N8Si5Zr [I-4, #82] / PET-MAD-S 1.6 (machine-learned potential) / lowest ω_opt(Γ) (< 0 if imaginary): 89.22 cm^-1
hcp rhenium [P6_3/mmc, #194] / PET-OMAD-S (machine-learned potential) / lowest ω_opt(Γ) (< 0 if imaginary): 113.8 cm^-1
CVW [I-4m2, #119] / PET-OMAD-S (machine-learned potential) / lowest ω_opt(Γ) (< 0 if imaginary): 114.4 cm^-1
GaRu2Ta3 [P4/mmm, #123] / MACE-MPA-0 (machine-learned potential) / lowest ω_opt(Γ) (< 0 if imaginary): 61.50 cm^-1
AlCuTa2 [P4/mmm, #123] / DFT-PBEsol / lowest ω_opt(Γ) (< 0 if imaginary): 93.30 cm^-1 / phonon-limited in-plane resistivity ρab at 300 K: 21.98 μΩ cm / ρph(300 K) along c: 57.13 μΩ cm / λe-ph: 0.516 / conduction-electron mean free path at 300 K: 4.517 nm
CHfMo [R3m, #160] / PET-OMAD-S (machine-learned potential) / lowest ω_opt(Γ) (< 0 if imaginary): 158.6 cm^-1
hexagonal close-packed elemental ruthenium, at 8 GPa / EAM (force field) / lowest ω_opt(Γ) (< 0 if imaginary): 146.9 cm^-1
wurtzite InP [P63mc] / DFT-PBEsol / lowest ω_opt(Γ) (< 0 if imaginary): 50.00 cm^-1
perovskite potassium metatantalate / DFT-PBEsol (remark: doubtful) / lowest ω_opt(Γ) (< 0 if imaginary): 80.93 cm^-1
C3Nb2Ta [P-3m1, #164] / DFT-r2SCAN / lowest ω_opt(Γ) (< 0 if imaginary): 114.0 cm^-1
zinc-blende Si0.5Ge0.5, -2.4% biaxial strain in the (001) plane / DFT-PBE / lowest ω_opt(Γ) (< 0 if imaginary): 409.8 cm^-1
CuNaSe [P4/nmm, #129] / DFT-PBEsol / lowest ω_opt(Γ) (< 0 if imaginary): 50.02 cm^-1
CuNb [P6_3/mmc, #194] / DFT-PBEsol / lowest ω_opt(Γ) (< 0 if imaginary): 142.4 cm^-1
lithium zinc thiophosphate [I-4, #82] / DFT-PBEsol / lowest ω_opt(Γ) (< 0 if imaginary): 79.18 cm^-1 / directionally averaged lattice thermal conductivity κL at 300 K: 3.846 W/mK / phonon thermal conductivity κph in the plane normal to c at 300 K: 3.542 W/mK / c-axis lattice thermal conductivity at 300 K: 4.453 W/mK / Tr(κL)/3 at 300 K with zero isotopic mass variance: 3.877 W/mK
Ga2Ge [I4/mcm, #140] / DFT-PBEsol / lowest ω_opt(Γ) (< 0 if imaginary): -26.61 cm^-1
C5Hf4V [R-3m, #166] / SevenNet-l3i5 (machine-learned potential) / lowest ω_opt(Γ) (< 0 if imaginary): 79.15 cm^-1